DFT results

Compound, Symmetry, Functional, Remark, Result
Cs₃Li₂ScBr₈, "P3̄m1, trigonal", r²SCAN+rVV10 shifted to the HSE06 gap, -, direct optical absorption onset E_onset at 1 μm⁻¹ 3.64 eV; calculated blueshift of the absorption onset from the bandgap 0.11 eV; direct optical absorption onset E_onset at 10 μm⁻¹ 4.75 eV; direct optical absorption coefficient α at λ = 589 nm 0.00 per μm; photovoltaic efficiency limit of a 0.5 μm film from direct optical transitions 0.5 %
Ga(OH)₃, "R3̄, rhombohedral", r²SCAN shifted to the HSE06 gap, -, direct optical absorption onset E_onset at 1 μm⁻¹ 6.41 eV; calculated blueshift of the absorption onset from the bandgap 0.26 eV; direct optical absorption onset E_onset at 10 μm⁻¹ 6.89 eV; direct optical absorption coefficient α at λ = 589 nm 0.00 per μm; photovoltaic efficiency limit of a 0.5 μm film from direct optical transitions 0.0 %
LiCaVF₆, "P312, trigonal", r²SCAN+U shifted to the HSE06 gap, -, direct optical absorption onset E_onset at 1 μm⁻¹ 7.26 eV; calculated blueshift of the absorption onset from the bandgap 3.55 eV; direct optical absorption onset E_onset at 10 μm⁻¹ 7.40 eV; direct optical absorption coefficient α at λ = 589 nm 0.00 per μm; photovoltaic efficiency limit of a 0.5 μm film from direct optical transitions 0.0 %
Rb3TaPoSe3, R3m, r²SCAN+rVV10 shifted to the HSE06 gap, -, direct optical absorption onset E_onset at 1 μm⁻¹ 2.77 eV; calculated blueshift of the absorption onset from the bandgap 0.00 eV; direct optical absorption onset E_onset at 10 μm⁻¹ 2.94 eV; direct optical absorption coefficient α at λ = 589 nm 0.00 per μm; photovoltaic efficiency limit of a 0.5 μm film from direct optical transitions 7.5 %
CaBiO₂Cl, "P2₁/m, monoclinic", r²SCAN shifted to the HSE06 gap, -, direct optical absorption onset E_onset at 1 μm⁻¹ 4.94 eV; calculated blueshift of the absorption onset from the bandgap 0.30 eV; direct optical absorption onset E_onset at 10 μm⁻¹ 5.20 eV; direct optical absorption coefficient α at λ = 589 nm 0.00 per μm; photovoltaic efficiency limit of a 0.5 μm film from direct optical transitions 0.0 %
NaHg2AlF8, C2/m, r²SCAN shifted to the HSE06 gap, -, direct optical absorption onset E_onset at 1 μm⁻¹ 4.88 eV; calculated blueshift of the absorption onset from the bandgap 0.73 eV; direct optical absorption onset E_onset at 10 μm⁻¹ 5.96 eV; direct optical absorption coefficient α at λ = 589 nm 0.00 per μm; photovoltaic efficiency limit of a 0.5 μm film from direct optical transitions 0.0 %
SrIn₂(P₂O₇)₂, "C2/c, monoclinic", r²SCAN shifted to the HSE06 gap, -, direct optical absorption onset E_onset at 1 μm⁻¹ 6.78 eV; calculated blueshift of the absorption onset from the bandgap 0.92 eV; direct optical absorption onset E_onset at 10 μm⁻¹ 7.61 eV; direct optical absorption coefficient α at λ = 589 nm 0.00 per μm; photovoltaic efficiency limit of a 0.5 μm film from direct optical transitions 0.0 %
Cs₂Pb₃F₈, "C2/m, monoclinic", r²SCAN shifted to the HSE06 gap, -, direct optical absorption onset E_onset at 1 μm⁻¹ 5.31 eV; calculated blueshift of the absorption onset from the bandgap 0.84 eV; direct optical absorption onset E_onset at 10 μm⁻¹ 5.89 eV; direct optical absorption coefficient α at λ = 589 nm 0.00 per μm; photovoltaic efficiency limit of a 0.5 μm film from direct optical transitions 0.0 %
NaLi2CoF6, P1, r²SCAN+U shifted to the HSE06 gap, -, direct optical absorption onset E_onset at 1 μm⁻¹ 4.35 eV; calculated blueshift of the absorption onset from the bandgap 0.04 eV; direct optical absorption onset E_onset at 10 μm⁻¹ 5.24 eV; direct optical absorption coefficient α at λ = 589 nm 0.00 per μm; photovoltaic efficiency limit of a 0.5 μm film from direct optical transitions 0.0 %
Ho2Cu(SO4)2(TeO3)2, P-1, r²SCAN shifted to the HSE06 gap, 4f levels left out, direct optical absorption onset E_onset at 1 μm⁻¹ 4.69 eV; calculated blueshift of the absorption onset from the bandgap 0.35 eV; direct optical absorption coefficient α at λ = 589 nm 0.00 per μm; photovoltaic efficiency limit of a 0.5 μm film from direct optical transitions 0.0 %
Sr2MgH6, P-3m1, r²SCAN shifted to the HSE06 gap, -, direct optical absorption onset E_onset at 1 μm⁻¹ 4.33 eV; calculated blueshift of the absorption onset from the bandgap 0.60 eV; direct optical absorption onset E_onset at 10 μm⁻¹ 4.60 eV; direct optical absorption coefficient α at λ = 589 nm 0.00 per μm; photovoltaic efficiency limit of a 0.5 μm film from direct optical transitions 0.0 %
SrCd₂F₆, "P3̄1m, trigonal", r²SCAN shifted to the HSE06 gap, -, direct optical absorption onset E_onset at 1 μm⁻¹ 6.84 eV; calculated blueshift of the absorption onset from the bandgap 0.68 eV; direct optical absorption onset E_onset at 10 μm⁻¹ 7.53 eV; direct optical absorption coefficient α at λ = 589 nm 0.00 per μm; photovoltaic efficiency limit of a 0.5 μm film from direct optical transitions 0.0 %
YMnO3, P21/c, r²SCAN+U shifted to the HSE06 gap, -, direct optical absorption onset E_onset at 1 μm⁻¹ 3.20 eV; calculated blueshift of the absorption onset from the bandgap 0.06 eV; direct optical absorption onset E_onset at 10 μm⁻¹ 3.41 eV; direct optical absorption coefficient α at λ = 589 nm 0.00 per μm; photovoltaic efficiency limit of a 0.5 μm film from direct optical transitions 2.7 %
C11H7NO6, P-1, r²SCAN+rVV10 shifted to the HSE06 gap, -, direct optical absorption onset E_onset at 1 μm⁻¹ 2.97 eV; calculated blueshift of the absorption onset from the bandgap 0.04 eV; direct optical absorption onset E_onset at 10 μm⁻¹ 3.14 eV; direct optical absorption coefficient α at λ = 589 nm 0.00 per μm; photovoltaic efficiency limit of a 0.5 μm film from direct optical transitions 4.8 %
CrCl₂, "Pnnm, orthorhombic", r²SCAN+U shifted to the HSE06 gap, -, direct optical absorption onset E_onset at 1 μm⁻¹ 3.63 eV; calculated blueshift of the absorption onset from the bandgap 0.11 eV; direct optical absorption onset E_onset at 10 μm⁻¹ 3.72 eV; direct optical absorption coefficient α at λ = 589 nm 0.00 per μm; photovoltaic efficiency limit of a 0.5 μm film from direct optical transitions 0.7 %
RbLuP₂O₇, "P2₁/c, monoclinic", r²SCAN shifted to the HSE06 gap, -, direct optical absorption onset E_onset at 1 μm⁻¹ 7.73 eV; calculated blueshift of the absorption onset from the bandgap 0.84 eV; direct optical absorption onset E_onset at 10 μm⁻¹ 8.71 eV; direct optical absorption coefficient α at λ = 589 nm 0.00 per μm; photovoltaic efficiency limit of a 0.5 μm film from direct optical transitions 0.0 %
Cs3Cd2Br2Cl5, I4/mmm, r²SCAN+rVV10 shifted to the HSE06 gap, -, direct optical absorption onset E_onset at 1 μm⁻¹ 4.04 eV; calculated blueshift of the absorption onset from the bandgap 0.44 eV; direct optical absorption onset E_onset at 10 μm⁻¹ 5.70 eV; direct optical absorption coefficient α at λ = 589 nm 0.00 per μm; photovoltaic efficiency limit of a 0.5 μm film from direct optical transitions 0.0 %
Cs2OSeCl4, Cmcm, r²SCAN+rVV10 shifted to the HSE06 gap, -, direct optical absorption onset E_onset at 1 μm⁻¹ 4.19 eV; calculated blueshift of the absorption onset from the bandgap 0.18 eV; direct optical absorption onset E_onset at 10 μm⁻¹ 4.23 eV; direct optical absorption coefficient α at λ = 589 nm 0.00 per μm; photovoltaic efficiency limit of a 0.5 μm film from direct optical transitions 0.0 %
C14H16N2O2S4, P21/c, r²SCAN+rVV10 shifted to the HSE06 gap, -, direct optical absorption onset E_onset at 1 μm⁻¹ 2.80 eV; calculated blueshift of the absorption onset from the bandgap 0.03 eV; direct optical absorption onset E_onset at 10 μm⁻¹ 2.80 eV; direct optical absorption coefficient α at λ = 589 nm 0.00 per μm; photovoltaic efficiency limit of a 0.5 μm film from direct optical transitions 7.1 %
HfSnO₄, "I4̄m2, tetragonal", r²SCAN shifted to the HSE06 gap, -, direct optical absorption onset E_onset at 1 μm⁻¹ 5.43 eV; calculated blueshift of the absorption onset from the bandgap 0.56 eV; direct optical absorption onset E_onset at 10 μm⁻¹ 5.97 eV; direct optical absorption coefficient α at λ = 589 nm 0.00 per μm; photovoltaic efficiency limit of a 0.5 μm film from direct optical transitions 0.0 %
K2SO3, P-3m1, r²SCAN shifted to the HSE06 gap, -, direct optical absorption onset E_onset at 1 μm⁻¹ 6.56 eV; calculated blueshift of the absorption onset from the bandgap 0.19 eV; direct optical absorption onset E_onset at 10 μm⁻¹ 6.59 eV; direct optical absorption coefficient α at λ = 589 nm 0.00 per μm; photovoltaic efficiency limit of a 0.5 μm film from direct optical transitions 0.0 %
HgC₄N₂H₄Br₂, "C2/m, monoclinic", r²SCAN+rVV10 shifted to the HSE06 gap, -, direct optical absorption onset E_onset at 1 μm⁻¹ 3.43 eV; calculated blueshift of the absorption onset from the bandgap 0.36 eV; direct optical absorption onset E_onset at 10 μm⁻¹ 3.55 eV; direct optical absorption coefficient α at λ = 589 nm 0.00 per μm; photovoltaic efficiency limit of a 0.5 μm film from direct optical transitions 1.4 %
C₂₄H₁₆Br₄Cu₂FeN₈, "P1̄, triclinic", r²SCAN+rVV10 shifted to the HSE06 gap, -, direct optical absorption onset E_onset at 1 μm⁻¹ 3.18 eV; calculated blueshift of the absorption onset from the bandgap 0.05 eV; direct optical absorption onset E_onset at 10 μm⁻¹ 3.46 eV; direct optical absorption coefficient α at λ = 589 nm 0.00 per μm; photovoltaic efficiency limit of a 0.5 μm film from direct optical transitions 2.5 %
CeYH₂Br₄, "P6̄m2, hexagonal", r²SCAN+rVV10 shifted to the HSE06 gap, -, direct optical absorption onset E_onset at 1 μm⁻¹ 3.96 eV; calculated blueshift of the absorption onset from the bandgap 0.02 eV; direct optical absorption onset E_onset at 10 μm⁻¹ 3.97 eV; direct optical absorption coefficient α at λ = 589 nm 0.00 per μm; photovoltaic efficiency limit of a 0.5 μm film from direct optical transitions 0.0 %